Computed values

With HSE06 hybrid DFT, we obtain for Na2HgSiSeTe3 (Cm) a volume of the conventional unit cell (Z = 2) of 500.6 Å³. With RPBE, we obtain for wurtzite ZnO (P63mc) a conventional cell volume of 51.43 Å³, a number of atoms in the cell of 4 and a volume per atom of 12.86 Å³. Calculations on monoclinic As1 Cu1 O4 (C2/c, No. 15) with r²SCAN+rVV10 yield a unit cell volume of 311.8 Å³ and a number of atoms in the cell of 24. With r2SCAN meta-GGA, we obtain for SrCuMn2O5 (Pnma) a unit-cell volume of 416.2 Å³ and a number of formula units Z of 4.